Simulation summary

According to HSE06, C5H2Cl3N (space group P21/c) has a calculated least direct gap of 4.50 eV and a calculated band gap with spin-orbit coupling of 4.33 eV.
According to r²SCAN+rVV10, Fe3CrAs3 (space group C2/m) has a formation energy of -0.12 eV per atom.
At the r2SCAN level, InSr2TeO6 (space group P21/c) shows a daylight through a 10 nm film of 84 %, a width of hyperbolic range of 0.11 eV and a mean interband ε2 from 800 to 2500 nm of 0.01.
According to r2SCAN, Ga2Co2La (space group I4/mmm) has an absorption of a small sphere in water (400 to 700 nm) of 19 μm²/μm³ and an absorption of a small sphere in water (700 to 1350 nm) of 4.3 μm²/μm³.
At the r2SCAN level, Mn5As4 (space group Cmc21) shows a largest atomic moment of 3.99 μB, a magnetisation of 0.28 T, a size of the spin polarisation at Fermi level of 4 % and a lead of parallel spins over the best other order of -107 meV per magnetic atom.
At the HSE06 level, PbSrF4 (space group P4/mmm) shows a calculated least direct gap of 6.43 eV, a calculated band gap with spin-orbit coupling of 5.25 eV and a calculated least direct gap with spin-orbit coupling of 6.04 eV.
At the r2SCAN level, Lu4CO3 (space group Cmmm) (-4.5% biaxial strain in the (001) plane) shows a longest distance from O to its first shell of neighbours of 2.384 Å and a strain normal to the (001) plane of 2.979 %.
When CrB2 (AlB2 type, P6/mmm) is measured, the density is 5.16 g/cm³ (X-ray). At the r2SCAN level, CrB2 (space group R-3m) shows a density of 5.25 g/cm³, an energy above competing phases of 13 meV/atom, a cohesive energy of 5.63 eV/atom and a states at Fermi level of 0.31 per eV per atom.
According to r²SCAN+rVV10 with HSE06 band edges, hexagonal AuSn(10-11) deposited on trigonal CuScS2(11-20) (remark: this method failed a lab check: a barrier's change between two metals on one substrate) has an electron barrier of 0.86 eV and a hole barrier of 0.99 eV.
At the r²SCAN with HSE06 band edges level, Pt3Sn/Si(111) (remark: this method failed its lab check) shows an electron barrier of 0.69 eV and a hole barrier of 0.43 eV.
At the r2SCAN level, Al3Zr3Si2C4 (space group P-3m1) shows a density of 4.644 g/cm³, a mean distance to the nearest neighbour of 2.283 Å, a lattice constant a of 3.233 Å, a lattice constant c of 18.13 Å and a mean distance from the Zr site to its first shell of neighbours of 2.275 Å.
At the r²SCAN+U and HSE06 level, VB2O4 (space group C2/c) shows an electronic permittivity of 3.55, an ionic permittivity of 3.21, a refractive index of 1.88, a birefringence of 0.125, a reflectance below the gap of 0.094 and an electronic polarisability of 6.16 Å³ per formula unit.
At the r²SCAN+rVV10 level, cubic ZrO2(110) (distorted by relaxation) on top of body-centered cubic Ta(110) (remark: this method missed its lab check) shows a static permittivity of the film's bulk crystal along the normal of 37.8 and an electronic permittivity of the film's bulk crystal along the normal of 5.33.
At the r2SCAN level, ZnPtCa (space group Cmcm) shows a mean Bader basin volume (Ca) of 13.9 Å³, a mean Bader basin volume (Pt) of 28.8 Å³ and a mean Bader basin volume (Zn) of 16.6 Å³.
At the r²SCAN with HSE06 band edges level, interstitial O in K2NiF4-type Ca2SiO4 (space group I4/mmm) shows a zero phonon line (hole capture at charge -1) of 3.13 eV, a relaxation energy (hole capture at charge -1) of 2.31 eV, a mean phonon energy (hole capture at charge -1) of 32 meV, a lower bound on the Huang Rhys factor (hole capture at charge -1) of 72.9 and a classical barrier to nonradiative capture (hole capture at charge -1) of 0.07 eV.
According to r2SCAN, NaY(BH4)4 (space group C2221) has an electrons per atom (filled shells, Y 4d) of 1.6, a band centre from the valence band top (filled shells, Y 4d) of -1.79 eV, an electrons per atom (filled shells, B 2p) of 2.7, a band centre from the valence band top (filled shells, B 2p) of -0.87 eV, an electrons per atom (filled shells, H 1s) of 1.0 and a band centre from the valence band top (filled shells, H 1s) of -2.00 eV.
According to r2SCAN, a Ta0.9La0.1O2.4 gate dielectric on GaSb (remark: a learned potential made the glass; this method failed its lab check) has an insulator density of 7.070 g/cm³ and an insulator's optical permittivity of 4.065.
According to HSE06, barite-type BaSeO4 has an electronic permittivity of 2.83, a refractive index of 1.68, a birefringence of 0.021, a reflectance below the gap of 0.065 and an electronic polarisability of 8.61 Å³ per formula unit.
At the r2SCAN level, HfNdSi4C2N5 (space group Cc) (temperature: 300) shows a lattice thermal conductivity in its best direction at 300 K by the Boltzmann equation in r2SCAN of 3.58 W/(m K), a mean lattice thermal conductivity with one isotope of each element at 300 K by the Boltzmann equation in r2SCAN of 3.33 W/(m K), a share of the heat-carrying phonons' scattering that is by four-phonon collisions at 300 K by the Boltzmann equation in r2SCAN of 9.5 %, a free path beyond which half of the heat is carried at 300 K by the Boltzmann equation in r2SCAN of 5.3 nm, a lattice thermal conductivity along a at 300 K by the Boltzmann equation in r2SCAN of 3.55 W/(m K) and a lattice thermal conductivity along b at 300 K by the Boltzmann equation in r2SCAN of 2.82 W/(m K).
According to HSE06 with spin-orbit coupling where it matters, over all directions, chalcopyrite BeSiAs2 has an electron effective mass of 0.36 electron masses.
According to r²SCAN+rVV10, hexagonal Ti2AlC(0001) on top of cubic SrTiO3(100) has a shortest distance across of 2.03 Å and an interface dipole of 0.866 eV.
According to r²SCAN+U, Sr2NiTiO6 (space group Fm-3m) has an electron density of states mass of 4.1 m_e, an effective density of conduction states at 300 K of 2.1e+20 per cm³, a distance to the next conduction band of 0.00 eV, a hole mass of 1.8 m_e, a hole density of states mass of 5.2 m_e and an effective density of valence states at 300 K of 3e+20 per cm³.
At the r²SCAN+rVV10 level, PaCu2Ba2Se5 (space group C2/m) shows a mean Bader basin volume (Ba) of 26.6 Å³, a mean Bader basin volume (Cu) of 14.5 Å³, a mean Bader basin volume (Pa) of 21.0 Å³ and a mean Bader basin volume (Se) of 31.3 Å³.
At the DD-RSH-CAM level, Cu on Zr's site in ZrO2 (space group Pca21) (remark: further charges may be stable) shows a transition level above valence band (+1/0) of 1.76 eV, a transition level below conduction band (+1/0) of 4.68 eV, a transition level above valence band (0/-2) of 1.79 eV and a transition level below conduction band (0/-2) of 4.65 eV.